C₈H₇NO₂ [P2₁, monoclinic] / r2SCAN+rVV10 / E_form: -0.2 eV per atom
VO(AsO4) [P21/c] / HSE06 hybrid DFT / calculated electronic band gap: 4.0 eV
Mg₂Ga₅ [I4/mmm, tetragonal], (101)-oriented surface, Ga-terminated, with 2 Ga beneath / r2SCAN meta-GGA / average surface stress (fxx + fyy)/2 (positive in tension): 0.8 N/m
PdSbS [Pca2₁, orthorhombic] / r2SCAN meta-GGA / N(EF) with SOC: 0.51 per eV per atom
CsNb₃O₈ [P2₁/m, monoclinic] / r2SCAN meta-GGA / calculated electronic band gap: 3.8 eV
C₁₇H₁₁BCl₂F₂N₂O₂ [P-1, triclinic] / r2SCAN+rVV10 / Vzz at the B nucleus: -0.132 ×10²¹ V/m² / quadrupole asymmetry parameter for boron: 0.11 / B quadrupolar coupling magnitude: 0.129 MHz / maximum boron nuclear quadrupole resonance (NQR) frequency: 0.065 MHz
Ta₂NbBe₉ [R-3m, rhombohedral] / r2SCAN meta-GGA / ε1 at 633 nm: -0.23 / ε2 at 633 nm: 20
K4SiO4 [P21/c] / r2SCAN meta-GGA / density-of-states mass of conduction electrons: 0.50 mₑ / conduction-band effective DOS at room temperature: 8.8e+18 cm⁻³ / energy difference between the first and second conduction bands: 1.32 eV / hole effective mass: 20 mₑ / density of states effective mass of holes: 18 mₑ / 300 K effective density of valence-band states NV: 2e+21 cm⁻³
Ge7Si9 [Pm], P on Ge's site, site 1b at 0.38 0.5 1.0 / HSE06 hybrid DFT (remark: further charges may be stable) / charge-state transition level (+1/0) referenced to the VBM: 0.96 eV / donor ionization energy (+1/0): 0.03 eV
CdZn3SeTe2S [Pm] / rMGGAC / harmonic mean of the directional hole effective masses: 0.336 mₑ
BaSn₅ [P6/mmm, hexagonal] / DFT (PBE) / E_form: -0.3 eV per atom
SrRuGa [P4/nmm, tetragonal], (101)-oriented surface, slab thickness = 15.1 Å / r2SCAN meta-GGA / D(E) averaged from about 0.2 eV below to about 0.2 eV above EF: 0.511 states/eV per atom
K₃Cr₂Br₉ [P6₃/m, hexagonal] / r2SCAN+U+rVV10 / mean atoms-in-molecules (AIM) charge on K: 0.87 e / mean atoms-in-molecules (AIM) charge on Cr: 1.47 e / mean atoms-in-molecules (AIM) charge on Br: -0.62 e
LaPdZn₃ [P6₃/mmc, hexagonal] / r2SCAN meta-GGA / mean imaginary part of the interband dielectric function from 800 to 2500 nm: 46
YAB (YAl₃(BO₃)₄) [R32, rhombohedral] / r2SCAN meta-GGA / mean atoms-in-molecules (AIM) charge on Y: 2.32 e / mean atoms-in-molecules (AIM) charge on Al: 2.61 e / mean atoms-in-molecules (AIM) charge on B: 2.43 e / mean atoms-in-molecules (AIM) charge on O: -1.66 e
Sn4S2SeTe [P4mm] / r2SCAN meta-GGA / E_form: -0.3 eV per atom
Sr₈PbCu₇F₃₂ [Immm, orthorhombic] / r2SCAN+U (remark: the magnetic order is undecided) / largest local moment: 0.80 Bohr magnetons / saturation magnetization: 0.02 T / FM stabilisation energy against the most favourable competing order: 0.0 meV per magnetic atom
CdMg₇S₅Se₃ [P3m1, trigonal] / DFT (PBEsol) / harmonic mean of the directional hole effective masses: 0.722 mₑ
perovskite CdHfO₃ / r2SCAN meta-GGA / theoretical density: 9.05 g/cm^3 / energy relative to competing phases: 18 meV per atom / cohesive energy Ec: 5.96 eV per atom
In₂PdNi [P4/mmm, tetragonal], +6.75% shear, axes [001] and [100] / PET-OMat-S (machine-learned potential) / E_strain: 12.63 meV per atom / shear stress: 3.583 GPa
MgCdS2 [P-4m2] / GW (G0W0@r2SCAN) / calculated smallest direct band-gap energy Eg,dir: 3.75 eV / QP renormalization factor Z_VBM: 0.78 / CBM quasiparticle weight Z: 0.82 / calculated E_gap with SO coupling: 3.73 eV / calculated direct band gap with SOC: 3.73 eV
Sn3Se4Te2 [P3m1] / r2SCAN+D3(BJ)-ATM+SOC / mean atomic volume: 29 A^3/atom
Li₂TaNbO₄ [P-6m2, hexagonal], 1/1 superlattice / HSE06 hybrid DFT / mean atomic volume: 9 A^3/atom
LiSr₂CuO₄ [P4/mmm, tetragonal] / DFT (PBEsol) / E_form: -2.0 eV per atom